Fe₂NiPt in P4/mmm by SCAN+rVV10 -> conventional cell volume 48.85 Å³, number of atoms in the cell 4
K₄PbO₃ in Cc by DFT (PBEsol) -> conventional cell volume (Z = 4) 699.2 Å³, volume per atom 21.85 Å³
Ba₃SiO in I4/mcm by DFT (PBEsol) -> conventional cell volume 595.3 Å³, number of atoms in the cell 20
RbTl₂PuI₆ in R3 by r2SCAN+U -> conventional cell volume (hexagonal axes) 1500 Å³, number of atoms in the cell 30, volume per atom 50.01 Å³
PbHg₆Te₇ in R3m by r2SCAN+D3(BJ) -> conventional cell volume (hexagonal axes, 42 atoms) 1532 Å³, volume per atom 36.48 Å³
Na₃Er₂TmTe₆ in C2/m by r2SCAN+rVV10 -> conventional cell volume (Z = 2) 729.8 Å³, volume per atom 30.41 Å³
BrCl in Cmcm by rev-vdW-DF2 -> conventional cell volume (Z = 4) 228.6 Å³, volume per atom 28.57 Å³
AlB₃As₄ in Imm2 by GFN1-xTB (tight binding) (remark: doubtful: it relaxed to a cell whose proportions differ from the given one's by over 8%) -> conventional cell volume 276.0 Å³, number of formula units Z 2
Sc₄B₃Bi in Cmme by DFT (r2SCAN) -> conventional cell volume 2722 Å³, number of formula units Z 20, volume per atom 17.01 Å³
Nb₃Pd₂ in I4/mmm by DFT (r2SCAN) -> conventional cell volume 165.4 Å³, number of atoms in the cell 10
ordered In₀.₆Ga₀.₄As in Cm by DFT (PBE) -> conventional cell volume 543.3 Å³, number of atoms in the cell 20
ordered Mg₀.₅Hg₀.₂₅Zn₀.₂₅Te in P4̄m2 by BEEF-vdW -> conventional cell volume 276.1 Å³, number of atoms in the cell 8
alpha-quartz SiO₂ in P3₂21 by DFT (r2SCAN) -> conventional cell volume (Z = 3) 113.9 Å³, volume per atom 12.66 Å³
SrNi5 in Cmcm by DFT (r2SCAN) -> conventional cell volume 362.4 Å³, number of atoms in the cell 24, volume per atom 15.10 Å³
V₅Pb in Cmmm by hybrid DFT (HSE06) -> conventional cell volume 175.4 Å³, number of atoms in the cell 12
Cs₃YF₆ in Pm3̄n by DFT (r2SCAN) -> conventional cell volume 571.4 Å³, number of atoms in the cell 20
AgAlGeSe₄ in I4̄ by DFT (r2SCAN) -> conventional cell volume 356.3 Å³, number of atoms in the cell 14, volume per atom 25.45 Å³
ZrTa₂C in Cmmm by DFT (PBEsol) -> conventional cell volume (Z = 2) 127.1 Å³
FeMo in P4/nmm by PET-OMat-S (machine-learned potential) (remark: not the ground state) -> conventional cell volume (Z = 2) 54.75 Å³
MgGa₂SiN₄ in I4̄2m by hybrid DFT (HSE06) -> conventional cell volume (16 atoms) 174.9 Å³
HgMg₂S₂Te in P3m1 by DFT (r2SCAN) -> conventional cell volume 160.5 Å³, number of formula units Z 1
Nb3PoI7 in P3m1 by r2SCAN+rVV10 -> conventional cell volume (Z = 1) 360.0 Å³
LaZr₃₅ in P6/mmm by DFT (r2SCAN) -> conventional cell volume (36 atoms) 844.6 Å³
ScAlPAs in Cc by DFT (PBEsol) -> conventional cell volume 382.0 Å³, number of atoms in the cell 16, volume per atom 23.87 Å³